Task: estimate the GGA-PBEsol result for rutile MoO2 in P42/mnm.
Answer: unit cell volume 64.65 Å³ and number of atoms in the cell 6